Computed values

compound & space group & system & functional & remark & result \\
\hline
Al$_4$O$_8$Si & C2/m, monoclinic & Al$_{Si}$ & r²SCAN with HSE06 band edges & further charges may be stable & (0/-) level relative to the valence band maximum 1.59 eV; (0/-) level's depth below the conduction band minimum 5.04 eV \\
F$_6$InNaRb$_2$ & Fm$\bar{3}$m, cubic & - & DFT (r2SCAN) & - & mean atomic volume 16.2 Å³/atom \\